Simulation summary

According to r²SCAN, Ce1 Cs2 O12 Te3 (R-3m) has a number of electrons in occupied 5p states per Cs atom of 6.0, a Cs 5p-band center vs. VBM (occupied states) of -6.06 eV, a number of electrons in occupied 5d states per Ce atom of 1.5, a Ce 5d-band center vs. VBM (occupied states) of -2.89 eV, a number of electrons in occupied 4f states per Ce atom of 0.9 and a Ce 4f-band center vs. VBM (occupied states) of -1.19 eV.

At the r2SCAN+rVV10 level, C18H12Br2F4N2 (P-1) shows a number of electrons in occupied 2p states per C atom of 2.7, a C 2p-band center vs. VBM (occupied states) of -4.84 eV, a number of electrons in occupied 1s states per H atom of 0.7, a H 1s-band center vs. VBM (occupied states) of -5.02 eV, a number of electrons in occupied 2p states per N atom of 3.6 and a N 2p-band center vs. VBM (occupied states) of -3.17 eV.